Simulation summary

r2SCAN+rVV10 with HSE06 band edges gives Re on Mo's site in WMoS4 (P-3m1) (in the growth that favours it most) a formation energy with Fermi level in mid gap of 0.79 eV.
r2SCAN+rVV10 with HSE06 band edges gives an O substitutional on Sb in InGaAlSb3 (Imm2, no. 44) (2b (0 0.5 0.59), allowed μi giving the lowest defect E_form) (remark: further charges may be stable) a formation energy with Fermi level in mid gap of 2.62 eV.